{"formula": "HfRu3Ga2", "sg": "P-3m1", "xc": "DFT (r2SCAN)", "net magnetic moment [μB/formula unit]": 0.00}
{"formula": "Ba3(AsO4)2", "sg": "R-3m", "xc": "r²SCAN+rVV10", "net magnetic moment [μB/formula unit]": 0.00}